DFT results

With r²SCAN+rVV10, we obtain for trigonal HfZr₂Se₆ [No. 162] an E_above_hull of 0.0 meV per atom, a cohesive energy of the solid of 5.43 eV atom⁻¹, a density of 6.04 g/cm³ and a formation enthalpy with spin-orbit coupling of -1.560 eV atom⁻¹.